Computed values

r2SCAN meta-GGA predicts that orthorhombic In3La7O2 (Cmmm) has an enthalpy of formation of -1.40 eV/atom.
r2SCAN meta-GGA predicts that monoclinic Nd2O6RhSc (P21/c) has an enthalpy of formation of -3.07 eV/atom.